Formula & Space group & System & Theory & Result \\
\hline
orthorhombic SrCaGe(100) on hexagonal perovskite Ba5Ta4O15(0001) & - & - & r2SCAN+rVV10 with HSE06 band edges & valence band offset ΔEv (positive if lower in Ba5Ta4O15) 4.12 eV; conduction band offset ΔEc (positive if lower in Ba5Ta4O15) 0.624 eV \\
zircon LuVO4 & - & - & r2SCAN meta-GGA & CBM effective mass 1.20 mₑ \\
1L-PtSe2 in contact with WSi2(110) & - & - & r2SCAN+rVV10 & unrelaxed W_sep 1.21 J m-2; interlayer spacing at the contact 2.58 Å; work function Φ of the contact 4.27 eV; vacuum level shift on adding the 2D layer 0.624 eV \\
Sc2VPO8 & I-4m2, tetragonal & (1,1) superlattice & DFT (PBEsol) & volume per atom 11.1 Å3/atom \\